DFT results

| compound | space group | method | result |
|---|---|---|---|
| low cristobalite (SiO2) | - | Tersoff (force field) | unit cell volume (12 atoms) 183.7 Å³ |
| GaAs | - | r2SCAN+rVV10 | unit cell volume 180.3 Å³; number of atoms in the cell 8; volume per atom 22.53 Å³ |
| In3AlPAs3 | Pmm2 | PET-MAD-S 1.6 (machine-learned potential) | volume of the unit cell 209.9 Å³; number of atoms in the cell 8; volume per atom 26.24 Å³ |
| hexagonal ordered Ge1.5Si1.5N4 | P-6, hexagonal | DFT (PBEsol) | volume of the unit cell 159.1 Å³; number of atoms in the cell 14 |
| orthorhombic HfTi2Fe3Rh3Ga3 | Imm2, orthorhombic | PET-OMat-S (machine-learned potential) | unit cell volume (24 atoms) 330.6 Å³; volume per atom 13.77 Å³ |
| triclinic Ag2RhHfO5 | P-1, triclinic | DFT (r2SCAN) | cell volume 450.7 Å³; number of atoms in the cell 36; volume per atom 12.52 Å³ |
| orthorhombic CrRh2 | Cmcm, orthorhombic | MACE-MPA-0 (machine-learned potential) | cell volume 160.2 Å³; number of formula units Z 4; volume per atom 13.35 Å³ |
| orthorhombic KAuCO3 | Cmmm, orthorhombic | HSE06+D3 | volume of the conventional unit cell (Z = 4) 351.8 Å³ |
| CdI2-type FeI2 | - | optB86b-vdW | cell volume (3 atoms) 90.24 Å³ |
| cubic GdB6 | Pm-3m, cubic | DFT (PBE) | unit-cell volume (7 atoms) 69.58 Å³ |
| rhombohedral AlNi | R-3m, rhombohedral | DFT (PBEsol) | volume of the conventional unit cell (hexagonal axes) 73.23 Å³; number of formula units Z 3; volume per atom 12.21 Å³ |
| triclinic Na14Cd3Sb4O20 | P1, triclinic | DFT (r2SCAN) | cell volume (Z = 1) 503.9 Å³ |
| monoclinic Zn4STeSe2 | Pm, monoclinic | SevenNet-l3i5 (machine-learned potential) | unit cell volume 387.3 Å³; number of formula units Z 2 |
| hexagonal PdCuIn | P-6m2, hexagonal | DFT (r2SCAN) | unit cell volume 191.0 Å³; number of formula units Z 4 |
| monoclinic FeCrO4F | C2/c, monoclinic | r2SCAN+U | conventional cell volume (Z = 4) 369.9 Å³ |
| trigonal Co2AlGe2 | P-3m1, trigonal | PET-OMat-S (machine-learned potential) | unit-cell volume 68.44 Å³; number of formula units Z 1 |